crystal & space group & method & magnetic ordering (Curie) temperature [K] & mean-field transition temperature T$_{MF}$ [K] & Weiss temperature [K] \\
\hline
Ti$_3$Mn$_2$Ir & P4/mmm & r²SCAN & 476 & 590 & 590 \\